Calculated properties

According to r²SCAN, Hg₂Al (P6₃mc, hexagonal) has a conventional cell volume (Z = 2) of 136.8 Å³ and a volume per atom of 22.80 Å³.

At the r²SCAN level, La5Si3 (I4/mcm) shows a unit cell volume of 903.0 Å³ and a number of formula units Z of 4.

According to r²SCAN+rVV10, IrTlGe (P4/nmm, tetragonal) has a cell volume (Z = 2) of 137.6 Å³ and a volume per atom of 22.94 Å³.

At the SevenNet-l3i5 (machine-learned potential) level, Zn₂InN (R-3m, rhombohedral) shows a unit cell volume (hexagonal axes, Z = 3) of 192.4 Å³ and a volume per atom of 16.03 Å³.

At the rVV10 level, B2 AuZn shows a unit cell volume (2 atoms) of 33.07 Å³.

At the optB86b-vdW level, BaPb₄Sb₂Te₃ (R-3m, rhombohedral) shows a unit cell volume (hexagonal axes, Z = 3) of 1047 Å³.

According to EAM (force field), gamma-TiAl (P4/mmm) has a volume of the unit cell of 34.78 Å³ and a number of atoms in the cell of 2.

At the r²SCAN level, In₃Al₂P₅ (P4/mmm, tetragonal) shows a volume of the conventional unit cell of 205.3 Å³ and a number of formula units Z of 1.

At the DFT-LDA level, ZrTa₂C (Cmmm, orthorhombic) shows a conventional cell volume (Z = 2) of 124.9 Å³.

At the r²SCAN level, CaAlSn₅ (P-3m1, trigonal) shows a unit cell volume (70 atoms) of 2190 Å³.

According to GGA-PBEsol, InBi (P4/nmm, tetragonal) has a unit cell volume of 117.1 Å³ and a number of atoms in the cell of 4.

At the GGA-PBE level, GeSnO₄ (P-4m2, tetragonal) shows a conventional cell volume of 68.13 Å³ and a number of formula units Z of 1.

At the r²SCAN, at 300 K with vibrations level, rutile MgF2 (P42/mnm) shows a cell volume (Z = 2) of 66.06 Å³.

According to r²SCAN+rVV10, ZnNi2Te3 (P21/m) has a unit-cell volume (Z = 2) of 259.3 Å³.

At the r²SCAN+U level, Cs₂NaMnF₆ (C2/m, monoclinic) shows a volume of the unit cell (40 atoms) of 688.4 Å³.

At the PET-OMAD-S+D3(BJ) (machine-learned potential) level, Hf₂ZrTiO₈ (Pmm2, orthorhombic) shows a volume of the unit cell of 125.6 Å³ and a number of formula units Z of 1.

According to GGA-PBEsol, Pt8NiAu (P4/m) has a unit cell volume (10 atoms) of 148.2 Å³.

At the r²SCAN level, Pd₈CuAg₅Hg₂ (P4/mmm, tetragonal) shows a volume of the unit cell (Z = 1) of 257.6 Å³.

According to PET-MAD-S 1.6 (machine-learned potential), HfZrSi2O8 (I-4m2) has a cell volume of 260.8 Å³ and a number of atoms in the cell of 24.

According to HSE, Ta4SiC2As (P-6m2) has a cell volume of 110.9 Å³ and a number of atoms in the cell of 8.

According to DFT-LDA, Rb₄NCl (C2/m, monoclinic) (remark: doubtful: it relaxed to a cell whose proportions differ from the given one's by over 8%) has a conventional cell volume of 475.9 Å³ and a number of formula units Z of 2.

At the r²SCAN+D4 level, ZrGeTe (P4/nmm) shows a volume of the unit cell of 138.8 Å³ and a number of atoms in the cell of 6.

At the vdW-DF-C09 level, Na₂PdS₂ (Cmc2₁, orthorhombic) shows a unit cell volume (Z = 4) of 393.0 Å³.

At the HSE level, Li₂SnO₃ (C2/c, monoclinic) shows a cell volume (Z = 4) of 232.8 Å³.